First-principles data

formula, functional, remark, phonon entropy Sph (T = 300 K) [k_B per atom], vibrational zero-point energy [meV/atom]
melt-quenched amorphous 68.4ZnO·31.6Ga2O3, r2SCAN+rVV10, a learned potential made the glass, 2.61, 64.6